Computed values

Compound; Functional; Remark; Result
Al(110) [Fm-3m]/MgAg(110) [Pm-3m] interface; r2SCAN+rVV10; -; "work of separation (WoS) 1.80 J/m²; shortest nearest-neighbour distance across the interface 2.65 Å; contact potential V_c 0.0856 eV"
RuS₂(100) [Pa-3]/NaMgF₃(101) [Pnma] interface; r2SCAN+rVV10; -; "work of separation (WoS) 0.663 J/m²; shortest nearest-neighbour distance across the interface 2.59 Å; interface dipole Δ 0.0480 eV"
P21/m V2O5(001) on Pnma CaSc2O4(100); r2SCAN+rVV10; -; "work of separation (WoS) 0.47 J/m²; shortest nearest-neighbour distance across the interface 2.31 Å; interface dipole Δ 2.38 eV"
TmOI(001) [P4/nmm]/PbSe(100) [Fm-3m] interface; r2SCAN+rVV10; -; "work of separation (WoS) 0.27 J/m²; shortest nearest-neighbour distance across the interface 3.71 Å; interface dipole Δ -0.21 eV"
LaAlO₃(10-14) [R-3c]/CdZnTe₂(100) [P-4m2] [zincblende (110)] interface; r2SCAN+rVV10; -; "work of separation (WoS) 0.72 J/m²; shortest nearest-neighbour distance across the interface 1.95 Å; interface dipole Δ -0.93 eV"
Fm-3m LiCl(100) on R-3m LiCoO2(10-14); r2SCAN+rVV10; -; "work of separation (WoS) 0.444 J/m²; shortest nearest-neighbour distance across the interface 1.97 Å; interface dipole Δ 0.221 eV"
P6/mmm SrPd5(0001) on P63/mmc SrIn2P2(0001); r2SCAN+rVV10; this method failed a lab check: work of separation; work of separation (WoS) 3.05 J/m²
Fm-3m HfC(100) on P4/mmm NbRu(101); r2SCAN+rVV10; -; "work of separation (WoS) 2.89 J/m²; shortest nearest-neighbour distance across the interface 2.24 Å; contact potential V_c -0.246 eV"
NaF(100) [Fm-3m]/Na₂HgO₂(001) [I4/mmm] interface, fit 2; r2SCAN+rVV10; -; "work of separation (WoS) 0.904 J/m²; shortest nearest-neighbour distance across the interface 2.20 Å; interface dipole Δ 1.07 eV"
MgV₂O₆(001) [C2/m]/ZnGeN₂(100) [Pna2₁] interface; r2SCAN+rVV10; -; "work of separation (WoS) 1.48 J/m²; shortest nearest-neighbour distance across the interface 1.79 Å; interface dipole Δ -0.80 eV"
GaN(10−10) (wurtzite type)–In(101) interface; r2SCAN+rVV10; this method failed its lab check; "interfacial cleavage energy 1.25 J/m²; work of adhesion (lesser of the work of separation and twice the metal surface energy) 1.03 J/m²; equilibrium wetting angle θ_eq 0 degrees"
NdHg(110) [Pm-3m]/ScAl₃(100) [Pm-3m] interface; r2SCAN+rVV10; -; "work of separation (WoS) 2.19 J/m²; shortest nearest-neighbour distance across the interface 2.76 Å; contact potential V_c -0.90 eV"
CoGe₂(111) [Cmce]/BeTe(100) [F-43m] interface, fit 2; r2SCAN+rVV10; this method failed a lab check: work of separation; work of separation (WoS) 1.04 J/m²
MnO₂(100) [P4₂/mnm]/RbF(100) [Fm-3m] interface; r2SCAN+rVV10; -; "work of separation (WoS) 0.23 J/m²; shortest nearest-neighbour distance across the interface 3.27 Å; interface dipole Δ 0.90 eV"
Ti₃AlC(110) [Pm-3m]/DyH₂(110) [Fm-3m] interface; r2SCAN+rVV10; -; "work of separation (WoS) 2.37 J/m²; shortest nearest-neighbour distance across the interface 1.92 Å; contact potential V_c 1.50 eV"
SrMoO₄(112) (scheelite type)–Au(111) interface; r2SCAN+rVV10; this method failed a lab check: a work of adhesion's change between two substrates; "interfacial cleavage energy 0.53 J/m²; work of adhesion (lesser of the work of separation and twice the metal surface energy) 0.53 J/m²; equilibrium wetting angle θ_eq 124 degrees"